compound	symmetry	theory	remark	result
monoclinic Ca3MgZn2N2P2	Pm, no. 6	r²SCAN	-	unit cell volume (10 atoms) 176.9 Å³
trigonal Ge3Sn2S5Se5	P3m1, no. 156	rVV10	-	unit cell volume 350.4 Å³; number of formula units Z 1
cubic Ba3WO6 (tribarium tungstate)	Fm-3m, no. 225	GGA-PBEsol	-	unit cell volume 688.3 Å³; number of formula units Z 4
rhombohedral WAl5	R32, no. 155	PET-MAD-S 1.6 (machine-learned potential)	-	unit cell volume (hexagonal axes, Z = 3) 271.3 Å³; volume per atom 15.07 Å³
CrMnOsAl	F-43m	r²SCAN	-	unit cell volume (16 atoms) 218.6 Å³
tetragonal RbSrBi	P4/nmm, no. 129	SG4	-	unit cell volume (6 atoms) 281.2 Å³
orthorhombic BeSc2TiO6	Pnma, no. 62	r²SCAN	-	unit cell volume (Z = 4) 420.0 Å³
orthorhombic Mg2TiSiN4	Pmc21, no. 26	r²SCAN	-	unit cell volume 182.0 Å³; number of formula units Z 2; volume per atom 11.38 Å³
rhombohedral Al2GaN3	R3, no. 146	GGA-PBEsol	-	unit cell volume (hexagonal axes, 36 atoms) 387.7 Å³
monoclinic LiS8	C2/m, no. 12	BEEF-vdW	-	unit cell volume (Z = 2) 406.9 Å³; volume per atom 22.61 Å³
trigonal Be3MgS3Se	P3m1, no. 156	B3LYP	-	unit cell volume 139.2 Å³; number of atoms in the cell 8; volume per atom 17.40 Å³
hexagonal LaCeCu2Sn2	P-6m2, no. 187	r²SCAN	doubtful	unit cell volume 297.4 Å³; number of atoms in the cell 12